First-principles data

compound	space group	functional	remark	result	experiment
V2AuAl	P4/mmm	r²SCAN	-	energy above the convex hull 0.0 meV/atom; cohesive energy Ec 4.46 eV/atom; density of states at the Fermi level 0.37 per eV per atom; γ_bare 3.52 mJ/(mol K²); ρ 9.04 g/cm³; energy of formation including the spin-orbit interaction -0.394 eV/atom	-
Ca3P3N7	P2/c	r²SCAN	-	Cv(50 K) 30 J/(mol K); Cv(100 K) 83 J/(mol K); Cv(200 K) 160 J/(mol K); Cv(298 K) 209 J/(mol K); Cv(600 K) 280 J/(mol K); Cv(1000 K) 306 J/(mol K)	-
Pa2C2S	C2/c	r²SCAN	-	energy above the convex hull 0.0 meV/atom; cohesive energy Ec 7.24 eV/atom; density of states at the Fermi level 0.45 per eV per atom; γ_bare 5.25 mJ/(mol K²); ρ 10.19 g/cm³; energy of formation including the spin-orbit interaction -1.068 eV/atom	-
ordered Ba0.5Ca0.5Te2	P4/nbm	r2SCAN+rVV10	-	Cv(50 K) 41.4 J/(mol K); Cv(100 K) 62.1 J/(mol K); Cv(200 K) 71.1 J/(mol K); Cv(298 K) 73.2 J/(mol K); Cv(600 K) 74.4 J/(mol K); Cv(1000 K) 74.7 J/(mol K)	-
V2C	P-3m1	r2SCAN+DMFT at 600 K with a fixed double counting, paramagnetic	-	energy gap from paramagnetic DMFT 0.0 eV; mass enhancement m*/m from DFT+DMFT 1.19; DMFT Sommerfeld coefficient per mole of formula units 2.8 mJ/(mol K²); largest unscreened (instantaneous) local moment along one axis within DMFT 1.74 μ_B; maximum single-axis long-lived local moment of the paramagnetic phase from DMFT 0.03 μ_B	VC0.5 (alloy, orthorhombic, Pbcn): band gap = 0 eV (a metal, no gap), Sommerfeld coefficient = 2.27 mJ/(mol K²)
Eu2PuMoO6	C2/m	r2SCAN+U	-	density of states at the Fermi level 0.96 per eV per atom; γ_bare 22.7 mJ/(mol K²); ρ 8.65 g/cm³; energy of formation including the spin-orbit interaction -3.064 eV/atom; DOS(EF) (with SOC) 1.03 per eV per atom	-
NiPd5	P-62m	r²SCAN	-	energy above the convex hull 52 meV/atom; cohesive energy Ec 4.15 eV/atom; density of states at the Fermi level 0.98 per eV per atom; γ_bare 13.92 mJ/(mol K²); ρ 11.28 g/cm³	-
Sr2Rh3PtGa4	P-4m2	r²SCAN	-	energy above the convex hull 40 meV/atom; cohesive energy Ec 4.47 eV/atom; density of states at the Fermi level 0.38 per eV per atom; γ_bare 9.0 mJ/(mol K²); ρ 8.35 g/cm³; energy of formation including the spin-orbit interaction -0.769 eV/atom	-
ordered PdSe0.5S1.5	P-3m1	PBEsol+DMFT	-	γ 2.739 mJ/(mol K²)	-
Hf3Fe8Zn	R3m	r²SCAN	-	energy above the convex hull 42 meV/atom; cohesive energy Ec 4.98 eV/atom; density of states at the Fermi level 0.76 per eV per atom; γ_bare 21.5 mJ/(mol K²); ρ 10.36 g/cm³; energy of formation including the spin-orbit interaction -0.161 eV/atom	-
ScPt5	Cmmm	r²SCAN	-	energy above the convex hull 6 meV/atom; cohesive energy Ec 6.16 eV/atom; density of states at the Fermi level 0.95 per eV per atom; γ_bare 13.38 mJ/(mol K²); ρ 18.06 g/cm³; energy of formation including the spin-orbit interaction -0.723 eV/atom	-
MgHf3Ni8	R3m	r²SCAN	-	energy above the convex hull 30 meV/atom; cohesive energy Ec 5.26 eV/atom; density of states at the Fermi level 0.54 per eV per atom; γ_bare 15.2 mJ/(mol K²); ρ 10.77 g/cm³; energy of formation including the spin-orbit interaction -0.432 eV/atom	-
NiCu6Zn5	Immm	r²SCAN	-	energy above the convex hull 29 meV/atom; cohesive energy Ec 3.04 eV/atom; density of states at the Fermi level 0.29 per eV per atom; γ_bare 8.2 mJ/(mol K²); ρ 8.73 g/cm³	-
Al6AsN5	P31m	r²SCAN	-	mean linear expansion coefficient α at room temperature 3.701 ppm/°C; Grüneisen γ(300 K) 0.838; Cp at room temperature 200.5 J/(mol K); third-law entropy at 298.15 K 155.0 J/(mol K)	-
RhPd5Pt6	Immm	r²SCAN	-	energy above the convex hull 9 meV/atom; cohesive energy Ec 5.03 eV/atom; density of states at the Fermi level 1.33 per eV per atom; γ_bare 37.6 mJ/(mol K²); ρ 16.62 g/cm³; energy of formation including the spin-orbit interaction -0.035 eV/atom	-
LaV4Fe8	I4/mmm	r²SCAN	-	energy above the convex hull 133 meV/atom; cohesive energy Ec 4.59 eV/atom; density of states at the Fermi level 0.46 per eV per atom; γ_bare 14.0 mJ/(mol K²); ρ 7.20 g/cm³	-
Na2Cu2PuTe4	C2/m	r2SCAN+rVV10	-	energy above the convex hull 17 meV/atom; cohesive energy Ec 3.50 eV/atom; density of states at the Fermi level 0.36 per eV per atom; γ_bare 7.56 mJ/(mol K²); ρ 6.39 g/cm³; energy of formation including the spin-orbit interaction -0.807 eV/atom	-
CrPd3Au12	P4/mmm	r²SCAN	-	energy above the convex hull 10 meV/atom; cohesive energy Ec 3.64 eV/atom; density of states at the Fermi level 0.36 per eV per atom; γ_bare 13.8 mJ/(mol K²); ρ 16.8 g/cm³; energy of formation including the spin-orbit interaction -0.092 eV/atom	-
Ba3InSi	C2/m	r²SCAN	-	energy above the convex hull 102 meV/atom; cohesive energy Ec 3.03 eV/atom; density of states at the Fermi level 0.53 per eV per atom; γ_bare 6.25 mJ/(mol K²); ρ 4.48 g/cm³	-
La3Pd4	Cmcm	r²SCAN	-	energy above the convex hull 22 meV/atom; cohesive energy Ec 4.87 eV/atom; density of states at the Fermi level 0.64 per eV per atom; γ_bare 10.57 mJ/(mol K²); ρ 8.40 g/cm³	-
Sc4InAlN2	P-6m2	r²SCAN	-	energy above the convex hull 100 meV/atom; cohesive energy Ec 5.24 eV/atom; density of states at the Fermi level 0.52 per eV per atom; γ_bare 9.76 mJ/(mol K²); ρ 4.36 g/cm³	-
Y2MnC2	C2/m	r²SCAN	-	energy above the convex hull 30 meV/atom; cohesive energy Ec 5.71 eV/atom; density of states at the Fermi level 0.29 per eV per atom; γ_bare 3.40 mJ/(mol K²); ρ 5.21 g/cm³	-
VPd2Au	P4/mmm	PBEsol+DMFT	-	γ 12.448 mJ/(mol K²)	-
Sr3Zn9Al2	Immm	r²SCAN	-	energy above the convex hull 57 meV/atom; cohesive energy Ec 2.07 eV/atom; density of states at the Fermi level 0.38 per eV per atom; γ_bare 12.5 mJ/(mol K²); ρ 5.33 g/cm³	-
Ni-Pt-P amorphous alloy (31 at.% Pt and 25 at.% P, balance Ni)	-	r²SCAN	a learned potential made the glass	vibrational entropy at 300 K 4.03 k_B per atom; vibrational zero-point energy 35.2 meV/atom	-
Ca2RhSbO6	P2_1/c	r²SCAN	-	Cv(50 K) 21 J/(mol K); Cv(100 K) 74 J/(mol K); Cv(200 K) 153 J/(mol K); Cv(298 K) 193 J/(mol K); Cv(600 K) 232 J/(mol K); Cv(1000 K) 243 J/(mol K)	-
Pd3AgSb8	R-3	r²SCAN	-	energy above the convex hull 42 meV/atom; cohesive energy Ec 3.18 eV/atom; density of states at the Fermi level 0.34 per eV per atom; γ_bare 9.7 mJ/(mol K²); ρ 8.16 g/cm³; energy of formation including the spin-orbit interaction -0.215 eV/atom	-
CaLa4Al5	P4/mmm	r²SCAN	-	energy above the convex hull 112 meV/atom; cohesive energy Ec 3.91 eV/atom; density of states at the Fermi level 0.56 per eV per atom; γ_bare 13.1 mJ/(mol K²); ρ 4.45 g/cm³	-
Sc5MgAl3	P6_3/mcm	r²SCAN	-	energy above the convex hull 13 meV/atom; cohesive energy Ec 3.98 eV/atom; density of states at the Fermi level 0.71 per eV per atom; γ_bare 15.03 mJ/(mol K²); ρ 2.91 g/cm³	-
Ru15IrSi16	Fm-3m	a learned potential, quasi-harmonic to first order, at constant pressure, without any electrons' part, on a structure that the potential relaxed and DFT didn't	-	heat capacity at constant pressure at 300 K by a learned potential 714 J/(mol K)	-
BaYCuFeO5	P4mm	r2SCAN+U	-	Cv(50 K) 31.5 J/(mol K); Cv(100 K) 85.5 J/(mol K); Cv(200 K) 153.9 J/(mol K); Cv(298 K) 185.4 J/(mol K); Cv(600 K) 213.3 J/(mol K); Cv(1000 K) 220.5 J/(mol K)	-
Ba3AlSn2	Pnma	r²SCAN	-	energy above the convex hull 55 meV/atom; cohesive energy Ec 3.36 eV/atom; density of states at the Fermi level 0.19 per eV per atom; γ_bare 2.70 mJ/(mol K²); ρ 4.74 g/cm³; energy of formation including the spin-orbit interaction -0.655 eV/atom	-